{"compound": "CoFeIr₄Mo₂", "space_group": "Pmmm", "system": "superlattice with 2/2 periodicity", "method": "r2SCAN", "mean distance from Co to its 12 nearest neighbours [Å]": 2.676}